Computed values

With r2SCAN+U, we obtain for the tetragonal Ba₂CoO₇Si₂ (100) surface (outermost layer O, subsurface Ba) an onset of empty surface states below the bulk CB edge of 0.98 eV and a mean tensile surface stress (τ_11 + τ_22)/2 of 0.8 N/m.

With r2SCAN meta-GGA, we obtain for the monoclinic AgAs₂O₈Sr₂ (010) surface in C2/m, No. 12 (outermost layer half a layer of O, subsurface Sr₂AgAs₂O₄) an onset of empty surface states below the bulk CB edge of 0.30 eV and a mean tensile surface stress (τ_11 + τ_22)/2 of 0.8 N/m.

Calculations on the orthorhombic AsBiCa₂O₆ (110) surface in Cmc2₁, No. 36 (outermost layer O, subsurface CaO) with r2SCAN meta-GGA yield an onset of empty surface states below the bulk CB edge of 0.12 eV and a mean tensile surface stress (τ_11 + τ_22)/2 of 0.9 N/m.

With r2SCAN meta-GGA, we obtain for the orthorhombic Ca₃OSi (100) surface in Pnma, No. 62 (outermost layer Ca, subsurface CaSiO) (remark: The ionisation energy lies outside the usual range, so it may be wrong) an onset of empty surface states below the bulk CB edge of 0.18 eV and a mean tensile surface stress (τ_11 + τ_22)/2 of 0.7 N/m.

Calculations on the (100) surface of Mg(BF4)F in C2/c (ending in F over MgBF3) with r2SCAN meta-GGA yield an onset of empty surface states below the bulk CB edge of 0.12 eV and a mean tensile surface stress (τ_11 + τ_22)/2 of 0.5 N/m.

Calculations on the (010) surface of NiB4O7 in Cmcm (ending in O over 2 B (out of B2O4), Ni, 4 O (out of B2O4) and 2 O) with r2SCAN+U yield an onset of empty surface states below the bulk CB edge of 1.93 eV and a mean tensile surface stress (τ_11 + τ_22)/2 of 1.3 N/m.

With r2SCAN meta-GGA, we obtain for the chalcopyrite GaAs₀.₅P₀.₅ (102) surface (outermost layer Ga₂AsP, subsurface Ga₂AsP) an onset of empty surface states below the bulk CB edge of 0.43 eV and a mean tensile surface stress (τ_11 + τ_22)/2 of 0.6 N/m.